At the the RPA on the spins' coupling (on r2SCAN+U's orbitals) level, Mn2Sb2O7 (C2/m) (remark: too small to rank the orders) shows a lead of parallel spins by the RPA of -2 meV per magnetic atom.